Simulation summary

Calculations on the (11-20) SiGe surface in P3m1, No. 156 (5.9-Å-thick slab passivated with hydrogen) with PBE yield a calculated smallest direct gap of 1.505 eV. Calculations on Tl2NiF4 in I4/mmm, No. 139 with r2SCAN+rVV10 yield a volume of 16.0 Å³/atom.